According to r²SCAN, IrSr3O6 (P2_1/c) has a lowest optical phonon frequency at Γ of 71 cm⁻¹.
According to r2SCAN+rVV10, Mg2TeSe (R3m) has a lowest optical phonon frequency at Γ of 48 cm⁻¹, a highest phonon frequency at Γ with the non-analytical term correction of 329 cm⁻¹ and an average polar-mode frequency ⟨ω⟩ of 253 cm⁻¹.